HSE06 with spin-orbit coupling where it matters, at 300 K predicts that BeGaNS in #29 has a density of states effective mass for electrons m<sub>de</sub> with the HSE06 hybrid functional of 0.33 m_e.